Simulation summary

| crystal | space group | system | theory | remark | result |
|---|---|---|---|---|---|
| Sr3Cu2Sc2O5S2 | I4/mmm | electrons | r2SCAN with spin–orbit coupling | - | S (600 K, doping 1e+18 cm⁻³) -475 μV K⁻¹; S (600 K, doping 1e+19 cm⁻³) -281 μV K⁻¹; S (600 K, doping 1e+20 cm⁻³) -115 μV K⁻¹; S (600 K, doping 1e+21 cm⁻³) -57 μV K⁻¹ |
| Li2AuIn | F-43m | holes | HSE06 with spin–orbit coupling | - | S (600 K, doping 1e+18 cm⁻³) 0 μV K⁻¹; S (600 K, doping 1e+19 cm⁻³) 0 μV K⁻¹; S (600 K, doping 1e+20 cm⁻³) 0 μV K⁻¹; S (600 K, doping 1e+21 cm⁻³) -1 μV K⁻¹ |
| SnTiY2O7 | Imma, no. 74 | electrons in the conduction band | r2SCAN with spin–orbit coupling | - | S (600 K, doping 1e+18 cm⁻³) -702 μV K⁻¹; S (600 K, doping 1e+19 cm⁻³) -505 μV K⁻¹; S (600 K, doping 1e+20 cm⁻³) -311 μV K⁻¹; S (600 K, doping 1e+21 cm⁻³) -148 μV K⁻¹ |
| LaAs2 | P21/c, no. 14 | electrons in the conduction band | r2SCAN with spin–orbit coupling | The undoped crystal's own electrons and holes change the coefficient by 10 μV/K or more up to 10¹⁸ per cm³ at 300 K, up to 10¹⁹ at 600 K and up to 10²⁰ at 900 K, and the second set's often at heavier doping and lower temperature too. Those values hang on the gap, and on giving electrons and holes the same relaxation time. r2SCAN usually makes a gap too narrow. HSE06 gives these bands a gap of 0.37 eV | S (600 K, doping 1e+18 cm⁻³) -71 μV K⁻¹; S (600 K, doping 1e+19 cm⁻³) -271 μV K⁻¹; S (600 K, doping 1e+20 cm⁻³) -183 μV K⁻¹; S (600 K, doping 1e+21 cm⁻³) -60 μV K⁻¹ |
| TbNaSe2 | R-3m, no. 166 | electrons in the conduction band | HSE | - | S (600 K, doping 1e+18 cm⁻³) -609 μV K⁻¹; S (600 K, doping 1e+19 cm⁻³) -412 μV K⁻¹; S (600 K, doping 1e+20 cm⁻³) -221 μV K⁻¹; S (600 K, doping 1e+21 cm⁻³) -74 μV K⁻¹ |
| InTeS | P21/c | electrons | HSE06 with spin–orbit coupling | - | S (600 K, doping 1e+18 cm⁻³) -227 μV K⁻¹; S (600 K, doping 1e+19 cm⁻³) -295 μV K⁻¹; S (600 K, doping 1e+20 cm⁻³) -130 μV K⁻¹ |
| CuY3O6 | P-1, no. 2 | hole carriers | HSE06 with spin–orbit coupling | - | S (600 K, doping 1e+18 cm⁻³) 745 μV K⁻¹; S (600 K, doping 1e+19 cm⁻³) 546 μV K⁻¹; S (600 K, doping 1e+20 cm⁻³) 347 μV K⁻¹; S (600 K, doping 1e+21 cm⁻³) 146 μV K⁻¹ |
| zircon-type VLuO4 | - | electrons in the conduction band | HSE06 with spin–orbit coupling | - | S (600 K, doping 1e+18 cm⁻³) -602 μV K⁻¹; S (600 K, doping 1e+19 cm⁻³) -404 μV K⁻¹; S (600 K, doping 1e+20 cm⁻³) -214 μV K⁻¹; S (600 K, doping 1e+21 cm⁻³) -70 μV K⁻¹ |
| CaZn7O8 | P3m1 | holes | r2SCAN with spin–orbit coupling | - | S (600 K, doping 1e+18 cm⁻³) 777 μV K⁻¹; S (600 K, doping 1e+19 cm⁻³) 579 μV K⁻¹; S (600 K, doping 1e+20 cm⁻³) 382 μV K⁻¹; S (600 K, doping 1e+21 cm⁻³) 194 μV K⁻¹ |
| TaPtAl | F-43m | electrons | HSE06 with spin–orbit coupling | - | S (600 K, doping 1e+18 cm⁻³) -520 μV K⁻¹; S (600 K, doping 1e+19 cm⁻³) -324 μV K⁻¹; S (600 K, doping 1e+20 cm⁻³) -147 μV K⁻¹; S (600 K, doping 1e+21 cm⁻³) -49 μV K⁻¹ |
| GaReSi | P4/nmm, no. 129 | electrons in the conduction band | r2SCAN with spin–orbit coupling | The undoped crystal's own electrons and holes change the coefficient by 10 μV/K or more up to 10¹⁸ per cm³ at 300 K, up to 10¹⁹ at 600 K and up to 10²⁰ at 900 K, and the second set's often at heavier doping and lower temperature too. Those values hang on the gap, and on giving electrons and holes the same relaxation time. HSE06 gives these bands a gap of 0.63 eV | S (600 K, doping 1e+19 cm⁻³) -233 μV K⁻¹; S (600 K, doping 1e+20 cm⁻³) -258 μV K⁻¹; S (600 K, doping 1e+21 cm⁻³) -102 μV K⁻¹ |
| Al2Ba2O5 | Imma, no. 74 | hole carriers | r2SCAN with spin–orbit coupling | - | S (600 K, doping 1e+18 cm⁻³) 769 μV K⁻¹; S (600 K, doping 1e+19 cm⁻³) 570 μV K⁻¹; S (600 K, doping 1e+20 cm⁻³) 374 μV K⁻¹; S (600 K, doping 1e+21 cm⁻³) 189 μV K⁻¹ |
| SrBa2BN3 | P4/mmm, no. 123 | electrons in the conduction band | r2SCAN with spin–orbit coupling | The undoped crystal's own electrons and holes change the coefficient by 10 μV/K or more up to 10¹⁸ per cm³ at 900 K, and the second set's often at heavier doping and lower temperature too. Those values hang on the gap, and on giving electrons and holes the same relaxation time. r2SCAN usually makes a gap too narrow | S (600 K, doping 1e+18 cm⁻³) -504 μV K⁻¹; S (600 K, doping 1e+19 cm⁻³) -308 μV K⁻¹; S (600 K, doping 1e+20 cm⁻³) -134 μV K⁻¹; S (600 K, doping 1e+21 cm⁻³) -82 μV K⁻¹ |
| BaSr3Ti4O12 | P4/mmm | electrons | r2SCAN with spin–orbit coupling | - | S (600 K, doping 1e+18 cm⁻³) -707 μV K⁻¹; S (600 K, doping 1e+19 cm⁻³) -509 μV K⁻¹; S (600 K, doping 1e+20 cm⁻³) -314 μV K⁻¹; S (600 K, doping 1e+21 cm⁻³) -137 μV K⁻¹ |
| Ir3Ge7 | Im-3m | electrons | r2SCAN with spin–orbit coupling | The undoped crystal's own electrons and holes change the coefficient by 10 μV/K or more up to 10²⁰ per cm³ at 300 K, up to 10²¹ at 600 K and up to 10²¹ at 900 K, and the second set's often at heavier doping and lower temperature too. Those values, of which some even have their sign reversed, hang on the overlap, and on giving electrons and holes the same relaxation time. HSE06 gives these bands no gap | S (600 K, doping 1e+18 cm⁻³) 43 μV K⁻¹; S (600 K, doping 1e+19 cm⁻³) 43 μV K⁻¹; S (600 K, doping 1e+20 cm⁻³) 39 μV K⁻¹; S (600 K, doping 1e+21 cm⁻³) -29 μV K⁻¹ |
| LaY7O12 | C2/c | electrons | r2SCAN with spin–orbit coupling | - | S (600 K, doping 1e+18 cm⁻³) -537 μV K⁻¹; S (600 K, doping 1e+19 cm⁻³) -342 μV K⁻¹; S (600 K, doping 1e+20 cm⁻³) -166 μV K⁻¹; S (600 K, doping 1e+21 cm⁻³) -65 μV K⁻¹ |
| NiMoP2 | P63/mmc, no. 194 | hole carriers | HSE06 with spin–orbit coupling | - | S (600 K, doping 1e+18 cm⁻³) -1 μV K⁻¹; S (600 K, doping 1e+19 cm⁻³) -1 μV K⁻¹; S (600 K, doping 1e+20 cm⁻³) -1 μV K⁻¹; S (600 K, doping 1e+21 cm⁻³) 2 μV K⁻¹ |
| Cu2YLaO2Te2 | P4mm, no. 99 | hole carriers | r2SCAN with spin–orbit coupling | - | S (600 K, doping 1e+18 cm⁻³) 568 μV K⁻¹; S (600 K, doping 1e+19 cm⁻³) 373 μV K⁻¹; S (600 K, doping 1e+20 cm⁻³) 201 μV K⁻¹; S (600 K, doping 1e+21 cm⁻³) 87 μV K⁻¹ |
| PrKTe2 | R-3m, no. 166 | hole carriers | HSE | - | S (600 K, doping 1e+18 cm⁻³) 594 μV K⁻¹; S (600 K, doping 1e+19 cm⁻³) 397 μV K⁻¹; S (600 K, doping 1e+20 cm⁻³) 209 μV K⁻¹; S (600 K, doping 1e+21 cm⁻³) 75 μV K⁻¹ |
| GaBaAsO | P63mc, no. 186 | electrons in the conduction band | HSE06 with spin–orbit coupling | - | S (600 K, doping 1e+18 cm⁻³) -455 μV K⁻¹; S (600 K, doping 1e+19 cm⁻³) -259 μV K⁻¹; S (600 K, doping 1e+20 cm⁻³) -80 μV K⁻¹ |
| C8H16Au2N8Zn | C2/m | electrons | r2SCAN with spin–orbit coupling | - | S (600 K, doping 1e+18 cm⁻³) -624 μV K⁻¹; S (600 K, doping 1e+19 cm⁻³) -426 μV K⁻¹; S (600 K, doping 1e+20 cm⁻³) -230 μV K⁻¹; S (600 K, doping 1e+21 cm⁻³) -34 μV K⁻¹ |
| cryolite-type ScNa3F6 | - | electrons in the conduction band | r2SCAN with spin–orbit coupling | The electrons are so heavy that they may hop rather than move in bands, which the calculation assumes | S (600 K, doping 1e+18 cm⁻³) -972 μV K⁻¹; S (600 K, doping 1e+19 cm⁻³) -776 μV K⁻¹; S (600 K, doping 1e+20 cm⁻³) -578 μV K⁻¹; S (600 K, doping 1e+21 cm⁻³) -381 μV K⁻¹ |
| ZrPbO4 | I41/a, no. 88 | hole carriers | HSE06 with spin–orbit coupling | - | S (600 K, doping 1e+18 cm⁻³) 757 μV K⁻¹; S (600 K, doping 1e+19 cm⁻³) 559 μV K⁻¹; S (600 K, doping 1e+20 cm⁻³) 363 μV K⁻¹; S (600 K, doping 1e+21 cm⁻³) 188 μV K⁻¹ |
| Bi3InS6 | Cmc21 | holes | HSE06 with spin–orbit coupling | - | S (600 K, doping 1e+18 cm⁻³) 759 μV K⁻¹; S (600 K, doping 1e+19 cm⁻³) 560 μV K⁻¹; S (600 K, doping 1e+20 cm⁻³) 362 μV K⁻¹; S (600 K, doping 1e+21 cm⁻³) 163 μV K⁻¹ |